Calculated properties

We ran DFT (r2SCAN) on SrCrTeO6 (P-31c) and found that its electric field gradient (EFG) V$_{zz}$ at strontium nuclei is -4.62 ×10²¹ V/m², its asymmetry parameter η of the Sr EFG tensor is 0.63, its size of the Sr NMR quadrupolar coupling C$_{Q}$ is 34.1 MHz, its highest Sr NQR frequency is 5.49 MHz, its electric field gradient (EFG) V$_{zz}$ at chromium nuclei is -8.10 ×10²¹ V/m² and its asymmetry parameter η of the Cr EFG tensor is 0.01. We ran DFT (r2SCAN) on La$_{3}$Rh$_{3}$Sn (Cmcm, orthorhombic) and found that its electric field gradient (EFG) V$_{zz}$ at tin nuclei is 5.32 ×10²¹ V/m² and its asymmetry parameter η of the Sn EFG tensor is 0.01.